Computed values

Task: estimate the HSE06 result for GeS₂ (P2₁).
Answer: mean separation ⟨d⟩ between germanium and its 4 closest neighbors 2.232 Å